When CsAgNpS3 [Cmcm, #63] is calculated with r2SCAN+rVV10, the isochoric heat capacity C_V at T = 50 K is 56.4 J/(mol K), the isochoric heat capacity C_V at T = 100 K is 98.4 J/(mol K), the isochoric heat capacity C_V at T = 200 K is 131.4 J/(mol K), the isochoric heat capacity C_V at T = 298 K is 141.0 J/(mol K), the isochoric heat capacity C_V at T = 600 K is 147.6 J/(mol K) and the isochoric heat capacity C_V at T = 1000 K is 148.8 J/(mol K).